Simulation summary

hafnium silver nitride Hf2AgN in #63 by r2SCAN => N(EF) including spin-orbit coupling 0.30 per eV per atom
cobalt gallium germanide Co2GaGe in #225, (001)-plane biaxial strain: +1.5% by WC => average DOS within approximately ±0.2 eV of the Fermi level 0.413 states/eV per atom, average electron speed at the Fermi level 4.517 10⁵ m/s, spin polarization near the Fermi level 28.57 %, highest spin magnetic moment among all atomic sites 0.651 μ_B
Zr-Cu-Al compound Zr5Cu2Al in #139 by PET-OMat-S (machine-learned potential) => enthalpy of formation -0.22 eV/atom
rubidium barium fluoride Rb4BaF5 in #87, (110) facet by r2SCAN => work function Φ 1.94 eV